DFT results

Compound & Space group & Case & Functional & Remark & Result \\
\hline
trigonal BiTiSbO$_{6}$ & P312, no. 149 & - & r²SCAN+SOC & - & valence spin splitting 0.00 meV; conduction spin splitting 47 meV; conduction spin splitting coefficient α 0.54 eV Å \\
bismuthinite (Bi2S3) & Pnma & -0.8% uniaxial strain along [001] & rVV10 & - & lowest optical phonon at the zone centre (negative if imaginary) 16.24 cm⁻¹ \\
AlB2-type YSi$_{2}$ & - & rhenium substituting for yttrium (ReY), 12.5% Re doping & r²SCAN+rVV10 & - & density of states within about 0.4 eV of the Fermi level 0.379 states/eV per atom \\
tetragonal ordered Ta$_{0.8}$Nb$_{0.2}$Rh & P4/mmm, no. 123 & - & DFT (r2SCAN) & - & states at Fermi level with spin-orbit coupling 0.72 per eV per atom; cohesive energy with spin-orbit coupling 6.76 eV/atom \\
rhombohedral SrSnTe$_{2}$ & R$\bar{3}$m, no. 166 & for T = 300 K & r²SCAN+rVV10 & - & median free path (heat carriers) 8.7 nm; median speed (heat carriers) 1.7 km/s; median lifetime (heat carriers) 4.8 ps \\
tetragonal VO(H$_{2}$PO$_{4}$)$_{2}$ & P4/ncc, no. 130 & - & r²SCAN+U & - & gap slope with pressure -66.6 meV/GPa; calculated gap slope with log volume 3.06 eV; calculated least direct gap slope with log volume 3.02 eV; log moment slope with log volume 0.22; hydrostatic bulk modulus 45.9 GPa \\
LaNi2GeP & P4/nmm & - & DFT (r2SCAN) & - & band centre from the Fermi level (filled shells, Ge 4s) -8.94 eV; electrons per atom (filled shells, Ge 4p) 2.9; band centre from the Fermi level (filled shells, Ge 4p) -3.64 eV; electrons per atom (filled shells, P 3p) 3.8; band centre from the Fermi level (filled shells, P 3p) -4.15 eV \\
monoclinic AlTaO$_{4}$ & P2/c, no. 13 & same cell size and shape as AlVO$_{4}$ & DFT (r2SCAN) & without LO-TO splitting & highest zone-center phonon 983 cm-1 \\